r2SCAN predicts that Cu5Al6 in Immm has a conventional cell volume of 299.9 Å³ and a number of formula units Z of 2.
r2SCAN gives tetragonal Pb₄GeS₃Se₂ in I4mm a unit cell volume (Z = 2) of 541.0 Å³ and a volume per atom of 27.05 Å³.
OFR2 gives orthorhombic Ca₅SSe₄ in Immm a cell volume of 494.1 Å³ and a number of formula units Z of 2.
PBEsol gives hexagonal Rh₃Ti in P6₃/mmc a volume of the conventional unit cell (8 atoms) of 110.1 Å³.
r2SCAN+D3 predicts that ZrI2 in P-1 has a cell volume V (Z = 5) of 491.7 Å³.
MACE-MPA-0+D3(BJ) (machine-learned potential) gives Mg3PBrI2 in Pm a unit-cell volume (7 atoms) of 214.6 Å³ and a volume per atom of 30.65 Å³.
PBEsol gives Ta in Im-3m a unit cell volume (2 atoms) of 35.39 Å³.
PET-OMat-S (machine-learned potential) gives trigonal IrCo₂TiSi₅ in P3m1 a conventional cell volume of 128.4 Å³ and a number of formula units Z of 1.
HSEsol predicts that tetragonal Ir₃Ta in I4/mmm has a cell volume of 231.1 Å³ and a number of formula units Z of 4.
r2SCAN gives cubic Np₂C₃ (neptunium sesquicarbide) in I4̄3d a cell volume V of 558.4 Å³, a number of formula units Z of 8 and a volume per atom of 13.96 Å³.
r2SCAN predicts that tetragonal GaAgTa in P4/nmm has a unit cell volume of 102.7 Å³ and a number of formula units Z of 2.
rigid-ion Morse (force field) predicts that tetragonal SrZrO3 in I4/mcm has a unit cell volume of 282.4 Å³ and a number of formula units Z of 4.
r2SCAN predicts that tetragonal Cd₃AgPd₂ in P4/mmm has a unit cell volume of 105.2 Å³ and a number of formula units Z of 1.
MACE-MPA-0 (machine-learned potential) gives monoclinic Cd₄Al₂Fe in C2/m a conventional cell volume (Z = 4) of 535.1 Å³.
rev-vdW-DF2 predicts that Ta2W4C5N in Cm has a cell volume V of 256.8 Å³ and a number of atoms in the cell of 24.
r2SCAN+rVV10 gives double perovskite AgTlCs₂Br₆ a cell volume V of 1348 Å³ and a number of atoms in the cell of 40.
r2SCAN gives ScAgSn in P-6m2 a cell volume V (3 atoms) of 62.64 Å³.
r2SCAN gives Sc4ZrN2 in P-3m1 a unit cell volume of 237.3 Å³ and a number of formula units Z of 2.
PET-OMat-S (machine-learned potential) predicts that L10 PtCo has a volume of the conventional unit cell of 26.89 Å³ and a number of atoms in the cell of 2.
r2SCAN predicts that CuSiP2 in Ima2 has a cell volume V (32 atoms) of 564.2 Å³.
BEEF-vdW predicts that tetragonal SnTiO₄ in I4₁/amd has a volume of the unit cell of 303.3 Å³, a number of atoms in the cell of 24 and a volume per atom of 12.64 Å³.
PBEsol gives orthorhombic Cu₅Zn₂Ni in Pmmm a unit cell volume of 93.31 Å³, a number of atoms in the cell of 8 and a volume per atom of 11.66 Å³.
PET-OMAD-S (machine-learned potential) predicts that rhombohedral TiZrGe₂ in R3̄m has a unit cell volume (hexagonal axes, 12 atoms) of 218.3 Å³.
r2SCAN predicts that rhombohedral Os₃FeY₂ in R3̄m has a unit-cell volume (hexagonal axes, 18 atoms) of 316.1 Å³.